Cl4Fe2O [Cmc21] by r2SCAN+U+rVV10 → unit cell volume 609.8 Å³, number of formula units Z 4
2H-SiC [P63mc] by PET-OMAD-S (machine-learned potential) → unit-cell volume (4 atoms) 41.42 Å³, volume per atom 10.36 Å³
Al4CuNb5 [P4/mmm] by r²SCAN → unit-cell volume (Z = 1) 162.7 Å³
LaNi [Cmcm] by r2SCAN+rVV10 → unit cell volume (Z = 4) 178.1 Å³
AlFe4Hf4In3Ir2Rh2 [Fmm2] by r²SCAN → conventional cell volume 991.6 Å³, number of formula units Z 4
Cu2S3Si [Cmc21] by r2SCAN+rVV10 → cell volume V 414.0 Å³, number of formula units Z 4
Na9P2Sb [Immm] by PET-MAD-S 1.6 (machine-learned potential) → unit-cell volume (Z = 2) 537.4 Å³
Cu2InAlO4 [P-3m1] by SevenNet-0+D3(BJ) (machine-learned potential) → unit cell volume 94.65 Å³, number of formula units Z 1
Au2NV [Imm2] by r²SCAN → unit cell volume (40 atoms) 523.6 Å³
CoFeO(AsO4) [C2/c] by r²SCAN → volume of the unit cell 376.6 Å³, number of formula units Z 4, volume per atom 11.77 Å³
CSi22Sn [Amm2] by GGA-PBEsol → unit cell volume (Z = 2) 935.9 Å³
GaSe (gallium selenide) [I4/mcm] by GGA-PBEsol → cell volume (Z = 8) 355.7 Å³, volume per atom 22.23 Å³